Computed values

Task: estimate the SCAN+rVV10 result for Mg2InN [R-3m].
Answer: volume of the conventional unit cell (hexagonal axes, 12 atoms) 199.0 Å³

Task: estimate the r²SCAN result for Y3Pt2Ni [P4/mmm].
Answer: volume of the conventional unit cell 123.1 Å³, number of formula units Z 1 and volume per atom 20.51 Å³

Task: estimate the MACE-MPA-0 (machine-learned potential) result for FeCoPtNi [Pmmm].
Answer: volume of the conventional unit cell (Z = 1) 50.42 Å³

Task: estimate the PET-MAD-S 1.6 (machine-learned potential) result for Hf5Ti3Mo6 [Pm].
Answer: volume of the conventional unit cell 245.4 Å³ and number of formula units Z 1